Calculated properties

## CdF$_2$O$_2$Pb$_2$ (C2/m)
r²SCAN+rVV10 results
m*$_h$ (10° off [10$\bar{1}$]): 2.1 m_0
m$_h$* (∥ b): 4.6 m_0
m*$_h$ (20° off [101]): 8.7 m_0

## AgAs$_3$Cu$_4$O$_{12}$ (C2/c)
r2SCAN results
effective mass of holes at 3° to the c-axis: 2.7 m_0
hole eff. mass (3° from bc-plane normal): 17 m_0

## Ra3TiTa2O9 (P-1)
r²SCAN+U results
m*$_h$ (24° off [01$\bar{1}$]): 1.4 m_0
m*$_h$ (14° off [011]): 4.0 m_0
hole eff. mass (6° from bc-plane normal): 17 m_0

## Bi$_{14}$O$_{34}$S$_5$ (C2)
r2SCAN results
m$_h$* (∥ b): 8.9 m_0
hole effective mass m$_h$* at 15° from the (001) normal: 41 m_0

## O$_{11}$P$_3$V$_2$ (P$\bar{1}$)
r²SCAN+U results
m*$_h$ (21° off [10$\bar{1}$]): 11 m_0
effective hole mass at 9 degrees from the direction perpendicular to the a–c plane: 14 m_0

## Ca$_3$Cl$_8$Mn (R$\bar{3}$m)
r²SCAN+U+rVV10 results
m$_h$* (ab plane): 3.0 m_0
hole effective mass along c: 2.2 m_0

## Mn3Cr3Sn2O16 (Cm)
r²SCAN+U results
hole eff. mass (5° from bc-plane normal): 1.7 m_0
m$_h$* (∥ b): 3.0 m_0
effective mass of holes at 5° to the c-axis: 13 m_0

## PaS$_8$Tl$_3$Tm$_3$ (R$\bar{3}$m)
r²SCAN+rVV10 results
hole effective mass along c: 20 m_0

## AuBiCl$_6$K$_2$ (P1)
r²SCAN+rVV10 results
effective hole mass at 9 degrees from the direction perpendicular to the a–c plane: 1.1 m_0
effective mass of holes at 9° to the c-axis: 4.8 m_0
valence-band hole effective mass at an angle of 5° to a: 9.3 m_0

## Ba2UPuS6 (P21/c)
r²SCAN+rVV10 results
hole eff. mass (16° from bc-plane normal): 4.1 m_0
m$_h$* (∥ b): 8.5 m_0
effective mass of holes at 16° to the c-axis: 14 m_0

## Ra2PoF8 (Imm2)
r2SCAN results
m$_h$* (∥ b): 2.9 m_0
hole effective mass along a: 4.2 m_0
hole effective mass along c: 6.6 m_0

## In$_2$O$_9$Ra$_3$U (P$\bar{3}$m1)
r2SCAN results
m$_h$* (ab plane): 1.8 m_0
hole effective mass along c: 47 m_0

## Ag2ScAlO4 (P-3m1)
r2SCAN results
m$_h$* (ab plane): 1.0 m_0
hole effective mass along c: 1.6 m_0

## BaSrZnAs2 (Cmc21)
r²SCAN+rVV10 results
hole effective mass along a: 0.21 m_0
m$_h$* (∥ b): 0.67 m_0
hole effective mass along c: 1.1 m_0

## K2ZrO3 (Pnma)
r2SCAN results
hole effective mass along a: 1.6 m_0
hole effective mass along c: 2.7 m_0
m$_h$* (∥ b): 46 m_0

## Br$_2$Cl$_4$K$_2$Pd (I4/mmm)
r²SCAN+rVV10 results
m$_h$* (ab plane): 2.0 m_0
hole effective mass along c: 0.83 m_0

## C$_2$H$_3$N (Cmc2$_1$)
r²SCAN+rVV10 results
hole effective mass along c: 1.4 m_0
hole effective mass along a: 2.8 m_0
m$_h$* (∥ b): 4.4 m_0

## P$_2$Ra$_3$S$_8$ (P$\bar{3}$m1)
r²SCAN+rVV10 results
m$_h$* (ab plane): 0.76 m_0
hole effective mass along c: 14 m_0

## C$_{10}$H$_{14}$O$_3$Se (P$\bar{1}$)
r²SCAN+rVV10 results
hole effective mass along a: 2.8 m_0

## Rb$_2$SSeZn (P2$_1$/m)
r²SCAN+rVV10 results
m$_h$* (∥ b): 0.41 m_0
hole effective mass along c: 8.1 m_0

## AuCsKSb (P2$_1$/m)
r²SCAN+rVV10 results
m$_h$* (∥ b): 1.3 m_0
valence-band hole effective mass at an angle of 18° to a: 1.5 m_0
hole effective mass m$_h$* at 18° from the (001) normal: 2.9 m_0

## CrIrO$_6$Sb (P4$_2$nm)
r²SCAN+U results
m$_h$* (ab plane): 2.4 m_0
hole effective mass along c: 21 m_0

## Al$_2$O$_6$W (P4$_2$/mnm)
r2SCAN results
m$_h$* (ab plane): 1.5 m_0
hole effective mass along c: 2.2 m_0

## LiSnSbS4 (Imma)
r2SCAN results
hole effective mass along c: 0.54 m_0
m$_h$* (∥ b): 1.8 m_0
hole effective mass along a: 2.2 m_0